Calculated properties

Na5Tb4Si4O16F (I-4); r2SCAN; nearest-neighbour Si–O distance 1.62 Å; nearest-neighbour Tb–O distance 2.27 Å; nearest-neighbour Na–O distance 2.34 Å; nearest-neighbour Tb–F distance 2.51 Å
Y2SbBr2 (P-3m1); r²SCAN+rVV10; nearest-neighbour Y–Br distance 2.97 Å; nearest-neighbour Y–Sb distance 2.99 Å